orthorhombic La2CoNi5Cu4 (Cmmm, orthorhombic) | DFT-PBEsol | volume of the conventional unit cell (Z = 2): 339.5 Å³ | volume per atom: 14.15 Å³
Pt3Ga (Imma) | DFT-PBE | volume of the conventional unit cell (Z = 4): 245.4 Å³
AuCu2PS4 (I-42m) | PET-OMAD-S+D3(BJ) (machine-learned potential) | volume of the conventional unit cell (Z = 2): 275.5 Å³ | volume per atom: 17.22 Å³
orthorhombic NbWB2 (Amm2, orthorhombic) | PET-OMat-S (machine-learned potential) | volume of the conventional unit cell: 87.80 Å³ | number of atoms in the cell: 8
orthorhombic La3Rh3CdPb2 (Amm2, orthorhombic) | DFT (r2SCAN) | volume of the conventional unit cell (Z = 2): 427.9 Å³ | volume per atom: 23.77 Å³
monoclinic AlV3O6 (Cm, monoclinic) | DFT-PBEsol | volume of the conventional unit cell (20 atoms): 193.8 Å³
Os2O5 (C2/m) | MACE-MPA-0 (machine-learned potential) | volume of the conventional unit cell (14 atoms): 173.6 Å³ | volume per atom: 12.40 Å³
Ba2TiOS3 (Immm) | SevenNet-0+D3(BJ) (machine-learned potential) | volume of the conventional unit cell (14 atoms): 310.4 Å³ | volume per atom: 22.17 Å³
tetragonal MgInSnPb (P4mm, tetragonal) | BLYP | volume of the conventional unit cell (Z = 1): 121.1 Å³ | volume per atom: 30.27 Å³
hexagonal Ag2SbTe (P-6m2, hexagonal) | r2SCAN+rVV10 | volume of the conventional unit cell: 96.36 Å³ | number of formula units Z: 1 | volume per atom: 24.09 Å³
LiAgPb2S3 (Cm) | DFT (r2SCAN) | volume of the conventional unit cell (14 atoms): 336.3 Å³
TiAl3-type TaPd3 | DFT-PBEsol | volume of the conventional unit cell (8 atoms): 119.4 Å³
CsCdCuSe2 (Cmme) | DFT-PBEsol | volume of the conventional unit cell (20 atoms): 569.8 Å³
trigonal selenium (P3121, trigonal) | DFT (r2SCAN) | volume of the conventional unit cell: 87.81 Å³ | number of atoms in the cell: 3
CrB-type VB (Cmcm) | DFT (r2SCAN) | volume of the conventional unit cell (8 atoms): 71.76 Å³
trigonal PbSnNb2S4 (P-3m1, trigonal) | r2SCAN+rVV10 | volume of the conventional unit cell: 341.9 Å³ | number of formula units Z: 2
monoclinic Na6In2As3P (Cm, monoclinic) | DFT (LDA) | volume of the conventional unit cell (24 atoms): 573.0 Å³
orthorhombic Ir4AgCu (Amm2, orthorhombic) | r2SCAN+SOC | volume of the conventional unit cell (12 atoms): 171.8 Å³
zinc-blende zirconium carbide | DFT-PBEsol | volume of the conventional unit cell: 128.4 Å³ | number of atoms in the cell: 8
RbH2SeI (Pmma) | r2SCAN+rVV10 | volume of the conventional unit cell: 312.5 Å³ | number of atoms in the cell: 10 | volume per atom: 31.25 Å³
MgZnSi2P4 (Cm) | DFT (LDA) | volume of the conventional unit cell (16 atoms): 309.8 Å³
orthorhombic Cu2PbSe2Te (Imm2, orthorhombic) | DFT (r2SCAN) | volume of the conventional unit cell: 311.7 Å³ | number of atoms in the cell: 12 | volume per atom: 25.97 Å³
hexagonal SnZnSe2 (P63mc, hexagonal) | r2SCAN+rVV10 | volume of the conventional unit cell (8 atoms): 210.9 Å³ | volume per atom: 26.36 Å³
monoclinic C8H6Se2 (P21/c, monoclinic) | r2SCAN+D4 | volume of the conventional unit cell (Z = 2): 389.5 Å³ | volume per atom: 12.17 Å³
rhombohedral Ga7N3As4 (R3m, rhombohedral) | DFT (r2SCAN) | volume of the conventional unit cell (hexagonal axes): 737.7 Å³ | number of atoms in the cell: 42
monoclinic Hf2Te5 (P21/m, monoclinic) | DFT (r2SCAN) | volume of the conventional unit cell: 448.0 Å³ | number of formula units Z: 2
L12 TaCo3 (Pm-3m, cubic) | rev-vdW-DF2 | volume of the conventional unit cell (Z = 1): 47.05 Å³
cubic TaGe (F-43m, cubic) | DFT (r2SCAN) | volume of the conventional unit cell (8 atoms): 197.3 Å³
rhombohedral BiFeO3 (R3c) | DFT-PBE (remark: not the ground state) | volume of the conventional unit cell (hexagonal axes, 30 atoms): 372.8 Å³
tetragonal Ti4Cr4C3N (I4mm, tetragonal) | DFT-PBEsol | volume of the conventional unit cell (Z = 2): 251.4 Å³
Pb5S2I6 (C2/m) | r2SCANh | volume of the conventional unit cell (Z = 2): 970.6 Å³
orthorhombic Mg3Be2Se4Te (Imm2, orthorhombic) | hybrid DFT (HSE06) | volume of the conventional unit cell (20 atoms): 465.7 Å³